Computed values

Task: estimate the r²SCAN result for GdWN3 [P21/m].
Answer: hole effective mass m_h* at 8° from the (001) normal 0.53 m_0, b-axis hole effective mass 1.4 m_0 and effective mass of holes at 8° to the a-axis 5.2 m_0

Task: estimate the r²SCAN result for β-tridymite SiO2 [#194].
Answer: effective mass of holes in the a–b plane 2.1 m_0 and effective mass of holes in the c direction 2.0 m_0

Q: What does r2SCAN+U give for BaMn(AsO4)2 [#12]?
A: The b-axis hole effective mass is 3.4 m_0, the effective mass of holes at 6° to the a-axis is 6.0 m_0 and the hole effective mass m_h* at 6° from the (001) normal is 39 m_0.

Q: What does r2SCAN+rVV10 give for CsGeAt3 [#160]?
A: The effective mass of holes in the a–b plane is 0.25 m_0 and the effective mass of holes in the c direction is 0.093 m_0.

Task: estimate the r²SCAN result for Rb3LaPm2O6 [#12].
Answer: effective mass of holes at 17° to the a-axis 2.5 m_0, b-axis hole effective mass 4.3 m_0 and hole effective mass m_h* at 17° from the (001) normal 12 m_0

Task: estimate the r2SCAN+rVV10 result for RbGe2Br5 [#63].
Answer: hole mass along the a-axis 0.21 m_0, effective mass of holes in the c direction 1.3 m_0 and b-axis hole effective mass 6.3 m_0

Task: estimate the r2SCAN+rVV10 result for Rb3Y3SnS8 [#166].
Answer: effective mass of holes in the a–b plane 0.71 m_0 and effective mass of holes in the c direction 7.3 m_0

Task: estimate the r2SCAN+U result for Sr3MnSi2O8 [#164].
Answer: effective mass of holes in the a–b plane 3.5 m_0

Q: What does r2SCAN+rVV10 give for C10H10Cu2O12 [#14]?
A: The hole effective mass along a direction 23° from [101] is 14 m_0 and the hole effective mass along a direction 10° from [10−1] is 49 m_0.

Task: estimate the r²SCAN result for CaAgF6 [#2].
Answer: effective mass of holes in the [111] direction 0.60 m_0, hole effective mass along a direction 14° from [1−11] 14 m_0 and hole effective mass along a direction 21° from [10−1] 33 m_0

Task: estimate the r²SCAN result for RbNi2S3 [#166].
Answer: effective mass of holes in the a–b plane 7.7 m_0 and effective mass of holes in the c direction 21 m_0

Task: estimate the r²SCAN result for kyanite (Al2SiO5).
Answer: m_h* (8° from b*) 1.7 m_0, effective mass of holes at 39° to the a-axis 3.2 m_0 and effective hole mass along a direction tilted 38° from the c axis 4.9 m_0